Computed values

r2SCAN with spin-orbit coupling, by independent particles and with the shift to HSE06's gap, at long wavelengths gives orthorhombic BaYAgTe3 [Cmcm, orthorhombic] (gap: HSE06, wavelength: 589, thickness: 500) a static refractive index (independent-particle approximation with spin-orbit coupling) of 2.81 and a static-limit birefringence Δn(0) at the independent-particle level (SOC included) of 0.069.

r2SCAN with spin-orbit coupling, by independent particles and with the shift to HSE06's gap, at long wavelengths predicts that Sr2Ca2SbBr5 [Immm] (gap: HSE06, wavelength: 589, thickness: 500) has a static refractive index (independent-particle approximation with spin-orbit coupling) of 2.06 and a static-limit birefringence Δn(0) at the independent-particle level (SOC included) of 0.062.

PBE with spin-orbit coupling, by independent particles and with the shift to HSE06's gap, at long wavelengths predicts that NaBiO2 [C2/c] (gap: HSE06, wavelength: 589, thickness: 500) has a static refractive index (independent-particle approximation with spin-orbit coupling) of 2.32 and a static-limit birefringence Δn(0) at the independent-particle level (SOC included) of 0.188.

PBE with spin-orbit coupling, by independent particles and with the shift to HSE06's gap, at long wavelengths gives chalcopyrite InGaP2 (gap: HSE06, wavelength: 1550, thickness: 500) a static refractive index (independent-particle approximation with spin-orbit coupling) of 3.07 and a static-limit birefringence Δn(0) at the independent-particle level (SOC included) of 0.021.